Simulation summary

PtSnTe (Pca2$_{1}$), hole carriers by HSE06 with spin–orbit coupling → thermoelectric power (TEP) at 600 K with doping of 1e+18 per cubic centimetre 125 uV/K, thermoelectric power (TEP) at 600 K with doping of 1e+19 per cubic centimetre 243 uV/K, thermoelectric power (TEP) at 600 K with doping of 1e+20 per cubic centimetre 232 uV/K, thermoelectric power (TEP) at 600 K with doping of 1e+21 per cubic centimetre 93 uV/K
SrCaYBiO$_{6}$ (P$\bar{1}$), hole carriers by r2SCAN with spin–orbit coupling → thermoelectric power (TEP) at 600 K with doping of 1e+18 per cubic centimetre 825 uV/K, thermoelectric power (TEP) at 600 K with doping of 1e+19 per cubic centimetre 627 uV/K, thermoelectric power (TEP) at 600 K with doping of 1e+20 per cubic centimetre 429 uV/K, thermoelectric power (TEP) at 600 K with doping of 1e+21 per cubic centimetre 235 uV/K
RbScCr$_{2}$O$_{8}$ (C2/m), hole carriers by r2SCAN with spin–orbit coupling → thermoelectric power (TEP) at 600 K with doping of 1e+18 per cubic centimetre 757 uV/K, thermoelectric power (TEP) at 600 K with doping of 1e+19 per cubic centimetre 559 uV/K, thermoelectric power (TEP) at 600 K with doping of 1e+20 per cubic centimetre 361 uV/K, thermoelectric power (TEP) at 600 K with doping of 1e+21 per cubic centimetre 169 uV/K
Hf(AsO$_{4}$)F (C2/m), hole carriers by r2SCAN with spin–orbit coupling (remark: The holes are so heavy that they may hop rather than move in bands, which the calculation assumes) → thermoelectric power (TEP) at 600 K with doping of 1e+18 per cubic centimetre 836 uV/K, thermoelectric power (TEP) at 600 K with doping of 1e+19 per cubic centimetre 638 uV/K, thermoelectric power (TEP) at 600 K with doping of 1e+20 per cubic centimetre 439 uV/K, thermoelectric power (TEP) at 600 K with doping of 1e+21 per cubic centimetre 239 uV/K
K$_{4}$SrU$_{3}$O$_{12}$ (Im$\bar{3}$m), electron carriers by r2SCAN with spin–orbit coupling (remark: The undoped crystal's own electrons and holes change the coefficient by 10 μV/K or more up to 10¹⁸ per cm³ at 900 K, and the second set's often at heavier doping and lower temperature too. Those values hang on the gap, and on giving electrons and holes the same relaxation time. r2SCAN usually makes a gap too narrow; The electrons are so heavy that they may hop rather than move in bands, which the calculation assumes) → thermoelectric power (TEP) at 600 K with doping of 1e+18 per cubic centimetre -846 uV/K, thermoelectric power (TEP) at 600 K with doping of 1e+19 per cubic centimetre -648 uV/K, thermoelectric power (TEP) at 600 K with doping of 1e+20 per cubic centimetre -450 uV/K, thermoelectric power (TEP) at 600 K with doping of 1e+21 per cubic centimetre -255 uV/K
CdZnTe2 (R3m), holes by r2SCAN with spin–orbit coupling → thermoelectric power (TEP) at 600 K with doping of 1e+18 per cubic centimetre 530 uV/K, thermoelectric power (TEP) at 600 K with doping of 1e+19 per cubic centimetre 338 uV/K, thermoelectric power (TEP) at 600 K with doping of 1e+20 per cubic centimetre 176 uV/K, thermoelectric power (TEP) at 600 K with doping of 1e+21 per cubic centimetre 58 uV/K
ordered Sr$_{0.8}$Ca$_{0.2}$S (I4/mmm), electron carriers by r2SCAN with spin–orbit coupling → thermoelectric power (TEP) at 600 K with doping of 1e+18 per cubic centimetre -582 uV/K, thermoelectric power (TEP) at 600 K with doping of 1e+19 per cubic centimetre -385 uV/K, thermoelectric power (TEP) at 600 K with doping of 1e+20 per cubic centimetre -194 uV/K, thermoelectric power (TEP) at 600 K with doping of 1e+21 per cubic centimetre -59 uV/K
CaFe2O4-type SrY$_{2}$O$_{4}$, hole carriers by r2SCAN with spin–orbit coupling → thermoelectric power (TEP) at 600 K with doping of 1e+18 per cubic centimetre 754 uV/K, thermoelectric power (TEP) at 600 K with doping of 1e+19 per cubic centimetre 556 uV/K, thermoelectric power (TEP) at 600 K with doping of 1e+20 per cubic centimetre 359 uV/K, thermoelectric power (TEP) at 600 K with doping of 1e+21 per cubic centimetre 176 uV/K
Pb2(C2O4)Cl2 (C2/m), electrons by HSE06 with spin–orbit coupling → thermoelectric power (TEP) at 600 K with doping of 1e+18 per cubic centimetre -732 uV/K, thermoelectric power (TEP) at 600 K with doping of 1e+19 per cubic centimetre -534 uV/K, thermoelectric power (TEP) at 600 K with doping of 1e+20 per cubic centimetre -337 uV/K, thermoelectric power (TEP) at 600 K with doping of 1e+21 per cubic centimetre -146 uV/K
beta-AuSe (C2/m), hole carriers by HSE06 with spin–orbit coupling → thermoelectric power (TEP) at 600 K with doping of 1e+18 per cubic centimetre -63 uV/K, thermoelectric power (TEP) at 600 K with doping of 1e+19 per cubic centimetre 55 uV/K, thermoelectric power (TEP) at 600 K with doping of 1e+20 per cubic centimetre 189 uV/K, thermoelectric power (TEP) at 600 K with doping of 1e+21 per cubic centimetre 67 uV/K
Cu$_{2}$WS$_{4}$ (P$\bar{4}$2m), electron carriers by HSE06 with spin–orbit coupling → thermoelectric power (TEP) at 600 K with doping of 1e+18 per cubic centimetre -662 uV/K, thermoelectric power (TEP) at 600 K with doping of 1e+19 per cubic centimetre -464 uV/K, thermoelectric power (TEP) at 600 K with doping of 1e+20 per cubic centimetre -270 uV/K, thermoelectric power (TEP) at 600 K with doping of 1e+21 per cubic centimetre -108 uV/K
half-Heusler VRuSb (F$\bar{4}$3m), electron carriers by r2SCAN with spin–orbit coupling (remark: The undoped crystal's own electrons and holes change the coefficient by 10 μV/K or more up to 10¹⁹ per cm³ at 600 K and up to 10²⁰ at 900 K, and the second set's often at heavier doping and lower temperature too. Those values hang on the gap, and on giving electrons and holes the same relaxation time. HSE06 gives these bands a gap of 1.05 eV) → thermoelectric power (TEP) at 600 K with doping of 1e+18 per cubic centimetre -126 uV/K, thermoelectric power (TEP) at 600 K with doping of 1e+19 per cubic centimetre -362 uV/K, thermoelectric power (TEP) at 600 K with doping of 1e+20 per cubic centimetre -249 uV/K, thermoelectric power (TEP) at 600 K with doping of 1e+21 per cubic centimetre -141 uV/K